Computed values

Cd<sub>3</sub>IrAu<sub>2</sub> intermetallic in P4/mmm
functional: PBEsol
conventional cell volume: 104.6 Å³
number of formula units Z: 1

InSn<sub>4</sub>Sb<sub>7</sub> (indium tin antimonide) in P2<sub>1</sub>/m
functional: r²SCAN+rVV10
unit cell volume: 696.7 Å³
number of atoms in the cell: 24
volume per atom: 29.03 Å³

SrMgZn2Ge2 in P-3m1
functional: r2SCAN
volume of the unit cell (6 atoms): 124.7 Å³
volume per atom: 20.79 Å³

C<sub>13</sub>H<sub>14</sub>Co in Pc
functional: r²SCAN+rVV10
cell volume V (Z = 2): 454.7 Å³

Hf<sub>2</sub>AlO (hafnium aluminum oxide) in P6<sub>3</sub>/mmc
functional: WC
unit cell volume (8 atoms): 122.1 Å³

Gd4Pd4Ge3 in C2/c
functional: PBE+U
unit cell volume (Z = 4): 913.0 Å³

Cs<sub>2</sub>SrTa<sub>2</sub>O<sub>7</sub> (cesium strontium tantalum oxide) in I4/mmm
functional: r2SCAN
conventional cell volume: 389.5 Å³
number of formula units Z: 2

Nb<sub>6</sub>TeSe in Pm-3
functional: vdW-DF3-opt1
unit cell volume: 139.1 Å³
number of formula units Z: 1
volume per atom: 17.39 Å³